| formula | space group | system | method | remark | result |
|---|---|---|---|---|---|
| Li2CaGeO4 | No. 121 | V(O) | r2SCAN with HSE06 band edges | further charges may be stable | zero-phonon energy for electron capture at a centre of charge +1 3.68 eV; Franck-Condon shift d_FC for capture of an electron by a center of charge +1 1.33 eV; average phonon energy ⟨ħω⟩ for electron trapping at a defect of charge +1 59 meV; S (Huang–Rhys, lower bound) for e⁻ capture at q = +1 22.5; configuration-coordinate crossing-point barrier for electron capture by the +1 charge state 1.03 eV; E_em (radiative e⁻ capture, initial charge +1) 2.35 eV |
| Mg3MnRh4 | Im-3m | - | r2SCAN | - | density 7.78 g/cm³; energy relative to competing phases -4 meV atom⁻¹; cohesive energy 4.24 eV/atom; total density of states (TDOS) at E_F 0.46 per eV per atom |
| Pt2AgGe4 | No. 12 | - | r2SCAN | - | interband imaginary permittivity ε″ at 0.5 eV 66; interband imaginary permittivity ε″ at 0.75 eV 52; interband imaginary permittivity ε″ at 1 eV 44; interband imaginary permittivity ε″ at 1.25 eV 39; interband imaginary permittivity ε″ at 1.5 eV 25; interband imaginary permittivity ε″ at 2 eV 16 |
| ZrTiNbN3 | No. 149 | - | HISS | - | cell volume per atom 11 Å^3/atom |
| NaCm(SeO4)2 | No. 2 | - | r2SCAN | - | enthalpy of formation -1.6 eV/atom |
| VMn2Pd5 | No. 55 | - | r2SCAN | - | resistivity–mean free path product along the worst axis 19.4 ×10⁻¹⁶ Ω m²; current spin polarisation P 43 % |
| Ca2PuO5 | C2/c | - | r2SCAN | - | minimum Pu–O interatomic distance 1.98 Å; minimum Ca–O interatomic distance 2.27 Å |
| amorphous MgAl2O4 | - | B on Al's site, mean over sites | HSE06 | this method failed its lab check; a learned potential made the glass; the carrier often lies away from the defect | transition level ε(1+/0) measured from the VBM 0.70 eV; donor ionization energy (1+/0) 4.48 eV |
| Pb4GeS5 | I4 | -2.4% biaxial strain in the (001) plane, other dimensions held | r2SCAN | - | calculated smallest direct gap 0.725 eV |
| CdSb2F8 | No. 12 | - | optB86b-vdW | - | enthalpy of formation -2.4 eV/atom |
| brownmillerite Ca2Fe2O5 | - | - | r2SCAN+U | - | Pugh's ratio B/G 2.29; longitudinal speed of sound 7.35 km/s; shear sound velocity 3.86 km/s; Debye velocity 4.32 km/s; Debye temperature 555 K; minimum lattice thermal conductivity 1.6 W/(m·K) |
| RuSeF | No. 156 | - | RPA@PBEsol | doubtful: it includes the strain energy of another functional's geometry | enthalpy of formation -0.7 eV/atom |
| Tm2PdPtP2 | No. 115 | - | HSE06 | doubtful | calculated band gap 0.4 eV |
| Zr2TlC MAX phase | - | - | r2SCAN | - | cell volume per atom 19 Å^3/atom |
| I-Cu2WS4 | I-42m | at 600 K | r2SCAN+rVV10 | - | κ_L along a 4.4 W/(m·K); κ_L,b 4.4 W/(m·K); c-axis lattice thermal conductivity 0.80 W/(m·K) |
| chalcopyrite BeGeP2 | - | Al(Ge), at the chemical potential limit most favorable to the defect | r2SCAN with HSE06 band edges | - | formation energy with the Fermi level at midgap 0.18 eV |
| Ni2AuGa | P4/mmm | +1.2% biaxial strain in the (001) plane | HSE12s | - | cell volume per atom 13 Å^3/atom |
| PaU2PuAs4 | P2/m | - | r2SCAN | - | magnitude of m_s(Pa) with SOC 0.61 Bohr magnetons; magnitude of m_s(U) with SOC 2.13 Bohr magnetons; magnitude of m_s(Pu) with SOC 4.67 Bohr magnetons; net spin moment with SOC 1.06 μB per formula unit |
| Sc2S3 | R-3 | at 300 K | r2SCAN | - | cutoff frequency for 50% of the phonon heat transport 65 cm⁻¹; cutoff frequency for 90% of the phonon heat transport 166 cm⁻¹ |
| RbH3P2O6 | No. 2 | - | HSE06 | - | calculated minimum direct band gap 7.53 eV |
| Hf3Ti2Ir3 | P63/mcm | - | r2SCAN | - | cell volume per atom 17 Å^3/atom |
| GaAsO4 | No. 216 | - | PBEsol | - | Hill-averaged shear modulus G_H 22.15 GPa; Young's modulus (Voigt–Reuss–Hill average) 61.96 GPa; elastic modulus C11 116.5 GPa; elastic modulus C12 94.40 GPa; elastic modulus C44 35.15 GPa |
| Ga2Al3Sb5 | No. 5 | - | r2SCAN | - | bulk modulus B 55 GPa |
| Sc2Pt4AlSn | No. 38 | - | r2SCAN | - | CIE 1976 lightness 76; CIE a* 3; color parameter b* 5; chroma C* 6 |